DFT results

We ran MACE-MPA-0 (machine-learned potential) on Ti3RuPt2Si3 (space group P3m1, No. 156) (remark: without LO-TO splitting) and found that its maximum zone-center phonon frequency (no LO-TO splitting) is 285 1/cm.

As measured, Ni0.75Pt0.25 (alloy) has a saturation moment per atom of 0.44 μB. When Ni3Pt (space group Pmmn, No. 59) is calculated with r2SCAN + spin-orbit coupling, the magnetic polarization J (spin only) is 0.69 T.

When cesium hexafluoroniobate (CsNbF6) (space group R-3, No. 148) is calculated with DFT (r2SCAN), the heat of formation is -3.43 eV atom⁻¹.

When BaZnF4 (space group Pnma) is calculated with DFT (r2SCAN), the electron effective mass m_e* along the a direction is 0.51 m0, the electron effective mass along the b axis is 0.53 m0 and the m_e* along c is 0.57 m0.

We ran r2SCAN+rVV10 on OsOF3 (space group Cmcm, No. 63) and found that its electron effective mass is 0.63 m0.

We ran r2SCAN + spin-orbit coupling on free holes in SrCaZnSbAs (space group Cmc2_1, No. 36) (remark: The undoped crystal's own electrons and holes change the coefficient by 10 μV/K or more up to 10¹⁸ per cm³ at 900 K, and the second set's often at heavier doping and lower temperature too. Those values hang on the gap, and on giving electrons and holes the same relaxation time. r2SCAN usually makes a gap too narrow. HSE06 gives these bands a gap of 0.83 eV) and found that its Seebeck coefficient (1e+18 cm⁻³ doping, 900 K) is 260 μV K⁻¹, its Seebeck coefficient (1e+19 cm⁻³ doping, 900 K) is 334 μV K⁻¹ and its Seebeck coefficient (1e+20 cm⁻³ doping, 900 K) is 173 μV K⁻¹.

We ran DFT-PBEsol on Sn2GeC (space group P-4m2, No. 115) and found that its volume per atom is 21.6 Å3/atom.

We ran DD-RSH-CAM on the point defect Cu_i in La3Cu3Sb4 (space group I-43d, No. 220) and found that its charge-state transition level (1+/0) referenced to the VBM is 0.32 eV and its charge-state transition level (1+/0) under the CBM is 0.00 eV.

We ran DFT (r2SCAN) on Sr4Ti4O11 (space group Amm2, No. 38) and found that its cell parameter a is 7.856 Å, its b-axis lattice constant is 7.851 Å, its length of lattice vector c is 7.846 Å, its volumetric mass density is 4.926 g/cm³ and its nearest-neighbor distance averaged over all atoms is 2.092 Å.

We ran r2SCAN+rVV10 on LiEuGdTe3 (space group C2/m, No. 12) and found that its theoretical bandgap energy is 0.00 eV.

We ran N12 on a (001)-oriented Co2Pt surface (space group I4_1/amd, No. 141) (21.9 Å thin film) and found that its theoretical bandgap energy is 0.00 eV.

When MnRhGeO6 (space group P4_2nm, No. 102) is calculated with r2SCAN+U shifted to the HSE06 gap, the theoretical absorption onset energy minus bandgap is 0.03 eV, the direct absorption onset at α = 10 μm⁻¹ is 1.51 eV, the 589 nm absorption coefficient due to k-conserving transitions is 12 per μm and the photovoltaic efficiency limit of a 0.5 μm film from direct optical transitions is 31.1 %.